orthorhombic AgPS (space group Pnma), (1 0 0) facet, 5.9 Å film / DFT-r2SCAN / surface electron affinity χ: 4.6 eV
orthorhombic Pb<sub>3</sub>S<sub>2</sub>Se (space group Immm), (1 0 0) facet, 8.4 Å film / optPBE-vdW / surface electron affinity χ: 3.5 eV
tetragonal Pb<sub>3</sub>O<sub>4</sub>, (1 0 0) facet, outermost layer Pb (out of PbO<sub>2</sub>), subsurface 2 O (out of PbO<sub>2</sub>) and Pb, from the bulk band edges / DFT-r2SCAN / surface electron affinity χ: 3.4 eV
tetragonal Ag<sub>2</sub>ZnGeTe<sub>4</sub> (space group I-4), (1 1 2) facet, outermost layer a half layer of Te, subsurface 2 Te and Ag<sub>2</sub>ZnGe, from the bulk band edges / DFT-HSE06 / surface electron affinity χ: 4.7 eV
Nb2RuPdSn2 (space group I-42d), (001) surface, ending in Nb2Sn2 over RuPd, from the bulk band edges / DFT-HSE06 / surface electron affinity χ: 3.9 eV
orthorhombic Na<sub>5</sub>WO<sub>4</sub>N (space group Cmc2<sub>1</sub>), (1 1 0) facet, outermost layer NaO, subsurface NaO and NaWO, from the bulk band edges / DFT-HSE06 / surface electron affinity χ: 0.7 eV
half-Heusler VRuSb, (1 1 1) facet, outermost layer Sb, subsurface Ru, from the bulk band edges / DFT-HSE06 / surface electron affinity χ: 3.8 eV
monoclinic K<sub>4</sub>P<sub>2</sub>S<sub>6</sub>·4H<sub>2</sub>O (space group P2<sub>1</sub>/c), (0 1 1) facet, outermost layer H, subsurface O, from the bulk band edges / DFT-HSE06 / surface electron affinity χ: 0.9 eV
trigonal Ag<sub>2</sub>Cr<sub>2</sub>TiSe<sub>6</sub> (space group P-31m), (10-10) facet, 10.8 Å film / HSEsol (remark: doubtful: this k-mesh is coarse for a metal) / surface electron affinity χ: 4.9 eV
Ag2CuVTe4 (space group P-42m), (111) surface, ending in Ag2Cu over 3 Te, from the bulk band edges / r2SCAN+rVV10 / surface electron affinity χ: 5.0 eV
rhombohedral PbSnTe<sub>2</sub> (space group R-3m), (10-11) facet, outermost layer a half layer of Pb, subsurface Te, from the bulk band edges / r2SCAN+rVV10 / surface electron affinity χ: 3.7 eV
monoclinic SrInF<sub>5</sub> (space group C2/c), (1 1 -2) facet, outermost layer F, subsurface F and F, from the bulk band edges / DFT-r2SCAN / surface electron affinity χ: 3.4 eV